ZnHg<sub>2</sub>PbS<sub>4</sub> (I-42m, no. 121) by r2SCAN+rVV10+SOC -> conventional cell volume (Z = 2) 406.8 Å³
Nb<sub>2</sub>ScKO<sub>6</sub> (Amm2, no. 38) by r2SCAN meta-GGA -> conventional cell volume 259.0 Å³, number of atoms in the cell 20
ZnPt<sub>3</sub>V<sub>2</sub> (P4/mmm, no. 123) by r2SCAN+SOC -> conventional cell volume (Z = 1) 84.23 Å³, volume per atom 14.04 Å³
Nb<sub>3</sub>Th<sub>2</sub>KO<sub>12</sub> (C2/c, no. 15) by r2SCAN meta-GGA -> conventional cell volume (72 atoms) 999.4 Å³